Computed values

r2SCAN+rVV10 predicts that a-SiC0.356N0.867 (density 2.666 g/cm³) (remark: a learned potential made the glass) has a harmonic specific heat at 100 K of 0.166 kJ/(kg K), a harmonic specific heat at 150 K of 0.330 kJ/(kg K), a harmonic specific heat at 200 K of 0.485 kJ/(kg K), a harmonic specific heat at 250 K of 0.619 kJ/(kg K), a harmonic specific heat at 300 K of 0.729 kJ/(kg K) and a harmonic specific heat at 400 K of 0.888 kJ/(kg K). r2SCAN+rVV10 predicts that amorphous In73Si27 oxide (remark: a learned potential made the glass) has a harmonic specific heat at 500 K of 0.488 kJ/(kg K) and a harmonic specific heat at 600 K of 0.507 kJ/(kg K). r2SCAN+rVV10 predicts that amorphous Al55La23Mg22 oxynitride with 7% N (remark: a learned potential made the glass) has a harmonic specific heat at 500 K of 0.689 kJ/(kg K) and a harmonic specific heat at 600 K of 0.718 kJ/(kg K). r2SCAN+rVV10 gives amorphous zirconium magnesium lanthanum oxide (Mg/(Zr+Mg+La) = 0.29, La/(Zr+Mg+La) = 0.14) (remark: a learned potential made the glass) a harmonic specific heat at 500 K of 0.566 kJ/(kg K) and a harmonic specific heat at 600 K of 0.584 kJ/(kg K). r2SCAN+rVV10 predicts that amorphous tantalum gallium hafnium oxide (Ga/(Ta+Ga+Hf) = 0.17, Hf/(Ta+Ga+Hf) = 0.11) (remark: a learned potential made the glass) has a harmonic specific heat at 100 K of 0.133 kJ/(kg K), a harmonic specific heat at 150 K of 0.194 kJ/(kg K), a harmonic specific heat at 200 K of 0.241 kJ/(kg K), a harmonic specific heat at 250 K of 0.277 kJ/(kg K), a harmonic specific heat at 300 K of 0.304 kJ/(kg K) and a harmonic specific heat at 400 K of 0.340 kJ/(kg K). r2SCAN+rVV10 predicts that a-S-Ge-Te (15 at.% Ge and 15 at.% Te, balance S) (remark: a learned potential made the glass) has a harmonic specific heat at 100 K of 0.265 kJ/(kg K), a harmonic specific heat at 150 K of 0.336 kJ/(kg K), a harmonic specific heat at 200 K of 0.380 kJ/(kg K), a harmonic specific heat at 250 K of 0.408 kJ/(kg K), a harmonic specific heat at 300 K of 0.426 kJ/(kg K) and a harmonic specific heat at 400 K of 0.445 kJ/(kg K). r2SCAN+rVV10 gives amorphous Si55Al45 oxynitride with 31% N (remark: a learned potential made the glass) a harmonic specific heat at 500 K of 0.985 kJ/(kg K) and a harmonic specific heat at 600 K of 1.05 kJ/(kg K). r2SCAN+rVV10 gives a-Te-Se-Ge-Ag (29 at.% Se, 16 at.% Ge and 13 at.% Ag, balance Te) (remark: a learned potential made the glass) a harmonic specific heat at 500 K of 0.241 kJ/(kg K) and a harmonic specific heat at 600 K of 0.242 kJ/(kg K).